At the r2SCAN+D3(BJ) level, TaMoSe2Te2 [P3m1] shows a unit cell volume (6 atoms) of 142.9 Å³.
At the HSE06 hybrid DFT level, Ag2BeSiTe4 [I-4] shows a cell volume (Z = 2) of 449.0 Å³.
According to DFT (PBE), HfSi3C2Ge2 [P3m1] has a cell volume of 121.8 Å³, a number of atoms in the cell of 8 and a volume per atom of 15.23 Å³.
According to r2SCAN+rVV10, ScVCrSn [F-43m] has a cell volume V of 286.7 Å³, a number of formula units Z of 4 and a volume per atom of 17.92 Å³.
According to r2SCAN meta-GGA, Hf3NiC [Cmcm] has a unit cell volume (Z = 4) of 320.4 Å³.
At the PET-OMat-S (machine-learned potential) level, Fe2Pd8Al [C2/m] shows a unit cell volume of 323.9 Å³ and a number of atoms in the cell of 22.
According to DFT (PBEsol), BeZn3Se4 [P-43m] has a unit cell volume of 167.0 Å³ and a number of formula units Z of 1.
According to r2SCAN+rVV10, Pb7Se5Te2 [R-3m] has a unit-cell volume (hexagonal axes) of 1275 Å³ and a number of atoms in the cell of 42.
According to r2SCAN+rVV10, stannite Cu2CdSnTe4 has a cell volume V of 476.3 Å³ and a number of formula units Z of 2.
According to r2SCAN+U, KBa2CeF8 [I-4m2] has a conventional cell volume of 440.2 Å³ and a number of formula units Z of 2.
According to r2SCAN+rVV10, BaFeP [P4/nmm] has a cell volume V (Z = 2) of 153.8 Å³.
According to r2SCAN meta-GGA, Sr2Ag(PO4)2 [C2/m] has a unit cell volume (26 atoms) of 386.1 Å³.
At the HSE06 hybrid DFT level, In5P4Sb [Cm] shows a conventional cell volume of 546.7 Å³, a number of formula units Z of 2 and a volume per atom of 27.34 Å³.
At the r2SCAN+rVV10+SOC level, Ti3Si4 [I4/mmm] shows a unit cell volume (14 atoms) of 203.4 Å³.
According to DFT (PBEsol), Zr3InN2 [P63/mmc] has a volume of the unit cell (Z = 2) of 183.1 Å³.
According to PBE+D3(BJ)+U, 2H-AuAlO2 has a conventional cell volume (8 atoms) of 89.43 Å³.
According to r2SCAN+rVV10, NbSe [Pmc21] has a unit-cell volume (Z = 6) of 236.4 Å³ and a volume per atom of 19.70 Å³.
According to r2SCAN+rVV10, Ag2SnSe3 [Imm2] has a unit cell volume of 328.0 Å³, a number of formula units Z of 2 and a volume per atom of 27.33 Å³.
According to r2SCAN+rVV10, Si2Te [I-42m] has a cell volume (24 atoms) of 621.1 Å³ and a volume per atom of 25.88 Å³.
At the SevenNet-0 (machine-learned potential) level, MnPtNi2 [Pmm2] shows a unit cell volume (4 atoms) of 50.05 Å³.
At the HSE06 hybrid DFT level, CdSbAs [R3m] shows a cell volume (hexagonal axes) of 226.6 Å³ and a number of atoms in the cell of 9.
According to rigid-ion Morse (force field), SiO2 [P6322] (remark: doubtful) has a cell volume V (12 atoms) of 204.1 Å³.
According to DFT (PBE), ScCoTe [F-43m] has a cell volume of 222.4 Å³, a number of formula units Z of 4 and a volume per atom of 18.54 Å³.
According to SOGGA, Ba2ScTaO6 [P4/mmm] has a volume of the unit cell (10 atoms) of 137.4 Å³.
At the DFT (PBE) level, HfZr3Se8 [C222] shows a unit-cell volume of 651.5 Å³ and a number of formula units Z of 2.
At the DFT (PBE) level, PtAu [R-3m] shows a unit cell volume (hexagonal axes) of 100.0 Å³, a number of atoms in the cell of 6 and a volume per atom of 16.67 Å³.
According to DFT (PBEsol), Cu2SnSiF12 [P-1] (remark: doubtful) has a volume of the unit cell of 195.2 Å³ and a number of formula units Z of 1.
At the r2SCAN meta-GGA level, V3Re4N5 [P-6m2] shows a volume of the conventional unit cell of 119.6 Å³ and a number of atoms in the cell of 12.
At the r2SCAN meta-GGA level, CePdGa5 [P4/mmm] shows a unit-cell volume (7 atoms) of 132.6 Å³.
At the DFT (PBEsol) level, La4PtSeTe2 [Imma] shows a volume of the conventional unit cell (32 atoms) of 963.2 Å³ and a volume per atom of 30.10 Å³.
At the r2SCAN meta-GGA level, Ti5CuSn3 [P63/mcm] shows a cell volume V (Z = 2) of 321.1 Å³.
At the r2SCAN+D4 level, tetragonal BiOCl [P4/nmm] shows a cell volume (6 atoms) of 112.3 Å³.